Q: What does r2SCAN+rVV10 give for tetragonal CuGaSe2(101) covered by trigonal Li2ZrF6(10-10)?
A: The separation work is 0.208 J m-2, the shortest interfacial contact distance is 2.50 Å and the interface dipole potential step ΔV is -0.101 eV.

Q: What does TASK give for Al4RuOs (space group Pmc21, orthorhombic) (1 + 1 superlattice)?
A: The D(E) averaged from about 0.4 eV below to about 0.4 eV above E_F is 0.336 states/eV per atom.

Task: estimate the Stillinger-Weber (force field) result for Cd3Hg3Se2Te4 (space group Cm).
Answer: cell volume per atom 31.7 Å^3/atom

Task: estimate the r2SCAN+rVV10 result for SrSb2F12 (space group C2).
Answer: second-order elastic constant C11 20.8 GPa, second-order elastic constant C12 12.4 GPa, second-order elastic constant C13 13.1 GPa, second-order elastic constant C22 22.2 GPa, second-order elastic constant C23 11.9 GPa and second-order elastic constant C33 36.6 GPa

Q: What does r2SCAN meta-GGA give for Pt5Co (space group C2/m, monoclinic)?
A: The average Bader charge of Co is 0.71 e and the average Bader charge of Pt is -0.14 e.

Task: estimate the r2SCAN+rVV10 result for AgNaKSb (space group P21/m, monoclinic).
Answer: magnitude of the Na quadrupole coupling constant 1.37 MHz, highest Na NQR frequency 0.710 MHz, electric field gradient (EFG) V_zz at silver nuclei -18.5 ×10²¹ V/m², asymmetry parameter of the electric field gradient at Ag 0.35, electric field gradient (EFG) V_zz at antimony nuclei -8.50 ×10²¹ V/m² and asymmetry parameter of the electric field gradient at Sb 0.83

Q: What does r2SCAN meta-GGA give for PtLa2 (space group C2/m, monoclinic)?
A: The N(E_F) with SOC is 0.86 per eV per atom and the cohesive energy E_c including the spin-orbit interaction is 5.14 eV atom⁻¹.

Task: estimate the HSE06 hybrid DFT result for Sr2Ti7O16 (space group R-3).
Answer: calculated VBM–CBM gap 4.16 eV

Q: What does r2SCAN+rVV10 give for orthorhombic Sr3As4(010) covered by cubic GaAs(110)?
A: The separation work is 0.723 J m-2, the shortest interfacial contact distance is 2.51 Å and the interface dipole potential step ΔV is 1.31 eV.

Task: estimate the DFT (PBEsol) result for Ag4Au5Pt (space group P4/mmm, tetragonal) (remark: doubtful).
Answer: D(E) averaged from about 0.4 eV below to about 0.4 eV above E_F 0.366 states/eV per atom

Q: What does r2SCAN meta-GGA give for the (101) surface of NiPd2Ag (space group P4/mmm)?
A: The surface energy σ is 1.50 J m-2.

Task: estimate the r2SCAN shifted to the HSE06 gap result for NpMgBa2O6 (space group Fm-3m, cubic).
Answer: direct absorption edge (α = 10 μm⁻¹) 4.80 eV, absorption coefficient at 589 nm from direct transitions 0.00 per μm and ideal solar cell efficiency for a 0.5 μm thick absorber with direct absorption only 0.0 %

Q: What does r2SCAN meta-GGA give for Ga2Zn6Ca (space group P4/mmm, tetragonal)?
A: The unscreened intraband plasma energy is 6.73 eV, the unscreened plasma energy (minimum over polarisation directions) is 6.48 eV, the energy of the lowest plasmon mode is 12.82 eV, the localized surface plasmon resonance quality factor −ε_1/ε_2 at 633 nm is 0.29, the solar energy absorption of an opaque layer is 31 % and the luminous transmittance of a 10 nm thick film is 14 %.

Task: estimate the r2SCAN+rVV10 result for Cd2Eu2As3 (space group C2/m, monoclinic).
Answer: solar energy absorption of an opaque layer 64 %, luminous transmittance of a 10 nm thick film 40 %, hyperbolic window width 0.00 eV and mean imaginary dielectric constant ε₂ due to interband transitions at wavelengths of 800 to 2500 nm 7.7

Task: estimate the r2SCAN+rVV10 result for Np2RhCs2Se6 (space group P-1, triclinic).
Answer: abs(m_spin) on Np (SOC) 3.23 Bohr magnetons and net spin moment with SOC 6.75 μB per formula unit

Q: What does HSE06 hybrid DFT give for Na4H3Cl (space group R-3m, rhombohedral)?
A: The calculated VBM–CBM gap is 4.92 eV.